{"compound": "Sn4Si3Ge3", "space_group": "Cm", "method": "DFT (PBEsol)", "unit cell volume [Å³]": 522.1, "number of formula units Z": 2, "volume per atom [Å³]": 26.11}
{"compound": "ZrTiNi2Ge2", "space_group": "P-4m2", "method": "DFT (PBEsol)", "unit cell volume (6 atoms) [Å³]": 93.27}
{"compound": "Ga3B3N5Sb", "space_group": "P3m1", "method": "PBE+D3(BJ)", "unit cell volume (12 atoms) [Å³]": 126.1}
{"compound": "ordered Rb0.8Cs0.2H", "space_group": "R-3m", "method": "DFT (PBEsol)", "unit cell volume (hexagonal axes, 30 atoms) [Å³]": 806.6, "volume per atom [Å³]": 26.89}
{"compound": "La2NiGa3", "space_group": "Pmm2", "method": "r2SCAN meta-GGA", "unit cell volume [Å³]": 135.6, "number of formula units Z": 1}
{"compound": "LaNiAgGe2", "space_group": "I-4m2", "method": "r2SCAN meta-GGA", "unit cell volume (Z = 2) [Å³]": 191.0, "volume per atom [Å³]": 19.10}
{"compound": "ordered Ba0.5Sr0.5Au2", "space_group": "P6/mmm", "method": "PET-OMat-S (machine-learned potential)", "unit cell volume [Å³]": 167.0, "number of atoms in the cell": 6}
{"compound": "Ti2Co4InAl", "space_group": "P4/mmm", "method": "DFT (PBEsol)", "unit cell volume (8 atoms) [Å³]": 101.7}
{"compound": "Y5Pb3", "space_group": "P63/mcm", "method": "r2SCAN meta-GGA", "unit cell volume (16 atoms) [Å³]": 470.5}
{"compound": "ordered In0.6Ga0.4As", "space_group": "Imm2", "method": "r2SCAN meta-GGA", "unit cell volume [Å³]": 521.5, "number of atoms in the cell": 20}
{"compound": "aluminum tantalate (AlTaO4)", "space_group": "C2/m", "method": "DFT (PBEsol)", "unit cell volume [Å³]": 282.6, "number of formula units Z": 4}
{"compound": "AuAgBr6", "space_group": "P312", "method": "DFT (PBEsol)", "unit cell volume (Z = 1) [Å³]": 210.4}